First-principles data

At the HSE level, A15 V3Pb (Pm-3n) (remark: without LO-TO splitting) shows a maximum zone-center phonon frequency (no LO-TO splitting) of 257 cm-1.